Calculated properties

r2SCAN+rVV10 gives Al3Bi5Br12 (R-3c) an average partial charge on bismuth by Bader partitioning of 0.44 e, an average partial charge on aluminum by Bader partitioning of 2.36 e and an average partial charge on bromine by Bader partitioning of -0.77 e.
DFT (r2SCAN) predicts that ordered W0.0625Mo0.9375 (Cmmm) has an average partial charge on tungsten by Bader partitioning of -0.19 e and an average partial charge on molybdenum by Bader partitioning of 0.01 e.